Computed values

cubic Ti₆PdSn [No. 200] was studied in SCAN+rVV10, where its unit cell volume (8 atoms) equals 132.8 Å³ and its volume per atom equals 16.60 Å³. cubic Cu₄SeO [No. 215] was studied in HSE, where its unit cell volume equals 107.0 Å³ and its number of formula units Z equals 1. Within r²SCAN, tetragonal ScHf₂NbAu₂ [No. 123] is found to have a unit cell volume (6 atoms) of 117.3 Å³. half-Heusler TiPdSn was studied in PET-MAD-S 1.6 (machine-learned potential), where its unit cell volume equals 235.5 Å³, its number of atoms in the cell equals 12 and its volume per atom equals 19.62 Å³. rhombohedral Ca₄Ga₂Al [No. 166] was studied in r²SCAN-L, where its unit cell volume (hexagonal axes, Z = 3) equals 572.9 Å³ and its volume per atom equals 27.28 Å³. Within PBE+U, orthorhombic Sb₂Co₂Ga₂O₉ [No. 55] is found to have a unit cell volume of 372.0 Å³, a number of formula units Z of 2 and a volume per atom of 12.40 Å³. monoclinic BaRh₂Ge₂As₄ [No. 14] was studied in r²SCAN, where its unit cell volume equals 376.7 Å³ and its number of atoms in the cell equals 18. monoclinic Mg₆Te₅Se [No. 12] was studied in GGA-PBEsol, where its unit cell volume (24 atoms) equals 595.6 Å³.